Simulation summary

Within PET-MAD, anharmonic (SCPH), on a structure that the potential relaxed and DFT didn't, tetragonal KHgSb (P4/nmm) (temperature: 600) is found to have a SCPH phonon free energy at 600 K using a machine learning interatomic potential of -278.5 meV atom⁻¹, a SCPH vibrational entropy S_vib at 600 K (MLIP) of 208.8 J/(mol K), a SCPH stabilisation temperature with a machine-learned force field of 0.0 K and a degree of anharmonicity σ at 600 K from SCPH with a machine-learning interatomic potential, neglecting zero-point vibrations of 0.59.